DFT results

We ran r2SCAN meta-GGA on monoclinic La2AuIn2 (No. 12) and found that its elastic constant C46 is 3.2 GPa.